crystal; space group; case; method; remark; result
Ti3NiRh2Ga3; #189; -; r2SCAN meta-GGA; -; "bare plasma frequency ωpl 1.49 eV; Fermi velocity vF (rms) 2.52 ×10⁵ m/s; bulk resistivity × electron mean free path 56.8 ×10⁻¹⁶ Ω m²; ωp,min 0.79 eV; highest plasma frequency ωp in any direction 2.33 eV; electrical resistivity times electron mean free path (ρ·λ) for transport along the best axis 24.4 ×10⁻¹⁶ Ω m²"
C16 Zr2Fe(211) surface; -; terminated by Fe over Zr; r2SCAN meta-GGA; -; surface relaxation Δz of the outer Fe atoms (relative to the slab center, outward positive) -0.05 angstrom
CsCu2AuS2; #12; -; r2SCAN+rVV10; -; "me* (15° from a*) 0.27 m_0; electron effective mass me* along the b direction 0.48 m_0; electron effective mass at 15° from the c axis 0.67 m_0"
Tl2PbRh2O6; #12; -; r2SCAN shifted to the HSE06 gap; -; "calculated E_onset − Eg 0.18 eV; direct absorption onset at α = 10 μm⁻¹ 2.16 eV; α at 589 nm (direct transitions only) 3.1 per μm; limiting efficiency of a 0.5-micrometre-thick solar cell based on the direct absorption spectrum 22.2 %"
Ca4Rh; #141; -; r2SCAN meta-GGA; -; "Rh 4d electron count per atom (filled states) 9.1; band center ε_4d − EF of occupied Rh states -1.95 eV"
Cs2RbNiBr6; P-3m1; -; r2SCAN+U+rVV10; -; "main component Vzz of the EFG tensor at Cs 6.27 ×10²¹ V/m²; ηQ(Cs) 0.00; Cs quadrupolar coupling constant CQ (absolute value) 0.520 MHz; highest nuclear quadrupole resonance frequency of cesium 0.111 MHz; main component Vzz of the EFG tensor at Rb -6.51 ×10²¹ V/m²; ηQ(Rb) 0.00"
TiW; #227; dilute solid solution of aluminum; r2SCAN meta-GGA; it replaces Ti; "ΔH_soln (at solute saturation) 0.52 eV; solute relaxation volume -1.8 Å³ per solute atom"
Zr2Co2Ag; #12; -; HSE06 hybrid DFT; doubtful: it relaxed to a cell whose proportions differ from the given one's by over 8%; magnetization M 0.26 μB/atom
Sc2IrPd; #225; -; r2SCAN meta-GGA; -; "free-carrier plasma energy without interband screening 5.81 eV; lowest plasmon frequency 11.13 eV; plasmonic FOM (−Re ε/Im ε) at 633 nm 0.84; solar absorptance αs (opaque) 40 %; luminous transmittance of a 10 nm thick film 46 %; interband ε2 averaged over 800–2500 nm 27"
Lu2O2S; P-3m1; -; r2SCAN meta-GGA; -; "shear modulus 76 GPa; elastic modulus 193 GPa"
Ba3Pd2In9; #71; -; r2SCAN meta-GGA; -; "main component Vzz of the EFG tensor at Pd 3.61 ×10²¹ V/m²; ηQ(Pd) 0.41; Pd quadrupolar coupling constant CQ (absolute value) 57.6 MHz; highest nuclear quadrupole resonance frequency of palladium 16.8 MHz"
CuGeSbSe; R3m; -; r2SCAN meta-GGA; -; "D_calc 5.72 g/cm³; energy above the lowest-energy combination of other phases 28 meV per atom; cohesive energy Ec 3.34 eV per atom; N(EF) 0.09 per eV per atom"
AgTlTe; #62; -; r2SCAN meta-GGA; without LO-TO splitting; highest-frequency Γ mode without LO–TO splitting 127 1/cm
Ti4C2GeZn; P-6m2; on the lattice of Ti4C2GeSn; WC; -; average DOS within approximately ±0.2 eV of the Fermi level 0.539 states/eV per atom
Ge3Te2Se; #164; -; r2SCAN + spin-orbit coupling; The undoped crystal's own electrons and holes change the coefficient by 10 μV/K or more up to 10¹⁸ per cm³ at 300 K, up to 10¹⁹ at 600 K and up to 10²⁰ at 900 K, and the second set's often at heavier doping and lower temperature too. Those values hang on the gap, and on giving electrons and holes the same relaxation time. r2SCAN usually makes a gap too narrow. HSE06 gives these bands a gap of 0.29 eV; intrinsic Seebeck coefficient at 900 K with DOS scattering 67 uV/K
ordered Hf0.5Zr0.5Se2; #12; -; r2SCAN+rVV10; -; "energy above the convex hull 10 meV per atom; cohesive energy Ec 5.46 eV per atom; D_calc 6.21 g/cm³; formation energy with SOC -1.547 eV per atom"
amorphous Sn0.62In0.24Ga0.08Si0.06O1.84; -; -; r2SCAN with HSE06's shift; a learned potential made the glass; refractive index (633 nm) 2.023
Bi2OS2; #129; -; r2SCAN+rVV10; -; "shear modulus 31.4 GPa; elastic modulus 82.2 GPa; Poisson's ratio 0.31; D_calc 7.63 g/cm³; K 67.1 GPa; Ranganathan–Ostoja-Starzewski anisotropy index 2.5"
Rb2VF6; #71; -; r2SCAN+U; -; calculated energy band gap 1.43 eV
ordered Hf0.5Zr0.5O2; #4; N-on-O substitution (N_O), Wyck. 2a, frac. coords. 0.43 0.14 0.37; r2SCAN with HSE06 band edges; further charges may be stable; "number of unpaired electrons in the +3 charge state 0.00; number of unpaired electrons in the +2 charge state 1; number of unpaired electrons in the 0 charge state 1; number of unpaired electrons in the -1 charge state 0.00"
Ba2MnScO6; #225; -; r2SCAN+U; -; "reflectivity for light of wavelength 450 nm 19 %; reflectivity for light of wavelength 550 nm 14 %; reflectivity for light of wavelength 633 nm 13 %; reflectivity for light of wavelength 650 nm 12 %"
Zr4Co3Ge; #6; -; r2SCAN meta-GGA; -; T_MFA 252 K
Ba3ZrRu2O9; #194; -; r2SCAN meta-GGA; -; "energy width ΔE of the hyperbolic window 0.09 eV; interband ε2 averaged over 800–2500 nm 3.0"
Y8Ge5S; #82; -; r2SCAN meta-GGA; -; DOS at the Fermi level 0.54 per eV per atom
TiNbMoRu; #216; -; r2SCAN meta-GGA; -; wavenumber of the lowest-lying optical phonon at the Brillouin zone centre (negative if imaginary) 199.6 1/cm
Ca2ZnN2; I4/mmm; Ca vacancy, in the growth that favours it most; r2SCAN with HSE06 band edges; further charges may be stable; E_form (EF at midgap) 4.22 eV
TlAgSe2; #162; -; GGA-PBE; -; ΔHf 0.07 eV per atom
TlHBr; Immm; -; r2SCAN+rVV10; -; "smallest hydrogen–hydrogen separation d_min 0.75 angstrom; dNN(Tl–Br) 3.07 angstrom"
LaIn2NC2; P-3m1; -; WC; -; wavenumber of the lowest-lying optical phonon at the Brillouin zone centre (negative if imaginary) -167.9 1/cm
Cu10Zn4FeGe5S20; C2; -; HSE06 hybrid DFT; -; calculated energy band gap 1.74 eV
Hf3GeO8; I-42m; holes; HSE06 + spin-orbit coupling; -; "peak thermoelectric power factor per relaxation time at room temperature 19 ×10¹⁰ W/(m K² s); peak thermoelectric power factor per relaxation time at 600 K 40 ×10¹⁰ W/(m K² s); peak thermoelectric power factor per relaxation time at 900 K 46 ×10¹⁰ W/(m K² s)"
NaLiCuH3; #11; -; HSE06 hybrid DFT; -; "calculated minimum direct band gap 3.70 eV; calculated band gap in the presence of spin-orbit coupling 3.19 eV"